- Ni<sub>6</sub>In<sub>2</sub>C (P4/mmm): DFT (r2SCAN) D(E<sub>F</sub>) 0.67 per eV per atom
- TaPtZn (P-62m): DFT (r2SCAN) ħω_p 3.45 eV, Fermi velocity v<sub>F</sub> (rms) 3.85 ×10⁵ m/s, ρλ 19.0 ×10⁻¹⁶ Ω m², lowest Drude plasma frequency 1.83 eV, maximum plasma frequency 5.38 eV, ρ × λ (best axis) 8.78 ×10⁻¹⁶ Ω m²
- LaCoRh2B (P4/mmm): r²SCAN + spin-orbit coupling orbital magnetic moment of lanthanum with spins along c -0.003 μB, orbital magnetic moment of cobalt with spins along c 0.078 μB, orbital magnetic moment of boron with spins along c 0.002 μB, orbital contribution to the La magnetic moment with spins oriented along the a axis -0.002 μB, orbital contribution to the Co magnetic moment with spins oriented along the a axis 0.034 μB
- SrRhPdBi<sub>2</sub> (P2<sub>1</sub>/m), (001) slab, terminated by half a layer of Sr over Pd: r²SCAN+rVV10 workfunction 2.40 eV
- Cu3Se2 (P-421m): DFT-PBEsol G 23 GPa, Young's modulus (Y) 63 GPa
- ordered Mg<sub>0.8</sub>Zn<sub>0.2</sub>S (R-3m): MN15 calculated band gap 4.88 eV
- CdPdF6 (R-3), O on F's site: r²SCAN with HSE06 band edges number of unpaired electrons (q = +1) 2, number of unpaired electrons (q = 0) 1, number of unpaired electrons (q = -1) 0.00
- Fr<sub>2</sub>NpO<sub>3</sub> (Cmc2<sub>1</sub>): r²SCAN+rVV10 separation of the two highest valence bands in the VBM spin channel 0.35 eV
- Mn<sub>2</sub>SbBi (R-3m): DFT-PBEsol magnetic moment per atom 1.87 μ_B/atom
- C<sub>7</sub>H<sub>9</sub>NO<sub>3</sub> (P2<sub>1</sub>/c): r²SCAN+rVV10 energy above hull (E<sub>hull</sub>) 122 meV/atom, crystal binding energy relative to isolated atoms 4.85 eV atom⁻¹, ρ 1.43 g cm⁻³
- ordered In<sub>0.5</sub>Al<sub>0.5</sub>P (P-4m2), at 300 kelvin: DFT (r2SCAN) median mean free path of heat carriers 300 nm, median velocity of the phonons responsible for heat conduction 3.1 km s⁻¹, median relaxation time τ of the heat carriers 93 ps
- ordered TiPtSn<sub>0.5</sub>Si<sub>0.5</sub> (Pm), V<sub>Si</sub>, 1a site at (0.25, 0, 0.24): DD-RSH-CAM (1−/2−) level relative to the valence band maximum 0.79 eV, (1−/2−) level's depth below the conduction band minimum 0.43 eV, (2−/3−) level relative to the valence band maximum 0.96 eV, (2−/3−) level's depth below the conduction band minimum 0.26 eV, (3−/4−) level relative to the valence band maximum 1.22 eV